Simulation summary

| formula | space group | method | result | measured |
|---|---|---|---|---|
| orthorhombic copper zinc silicon selenide (Cu2ZnSiSe4) | - | r2SCAN meta-GGA | vibrational entropy at 50 K 36.0 J/(mol K); vibrational entropy at 100 K 101.6 J/(mol K); vibrational entropy at 200 K 206.4 J/(mol K); vibrational entropy at 298 K 277.6 J/(mol K); vibrational entropy at 600 K 412.0 J/(mol K); vibrational entropy at 1000 K 512.8 J/(mol K) | - |
| zincblende manganese selenide (MnSe) | - | r2SCAN meta-GGA | vibrational entropy at 50 K 11.6 J/(mol K); vibrational entropy at 100 K 29.2 J/(mol K); vibrational entropy at 200 K 56.8 J/(mol K); vibrational entropy at 298 K 75.2 J/(mol K); vibrational entropy at 600 K 109.0 J/(mol K); vibrational entropy at 1000 K 134.4 J/(mol K) | MnSe (phase not stated): standard entropy = 21.7 cal/(mol K) (298 K, extrapolated below 54 K, adiabatic calorimetry) |
| HfPd4Zn3 | Pmma, no. 51 | r2SCAN meta-GGA | distance to the convex hull 20 meV/atom; cohesive energy 4.03 eV atom⁻¹; density of states at the Fermi energy 0.28 per eV per atom; bare Sommerfeld coefficient 5.28 mJ/(mol K²); mass density 11.09 g/cm3; formation energy per atom including spin-orbit coupling -0.627 eV atom⁻¹ | - |
| V2MoSi | Ama2, no. 40 | PBEsol+DMFT | Sommerfeld coefficient γ 6.356 mJ/(mol K²) | - |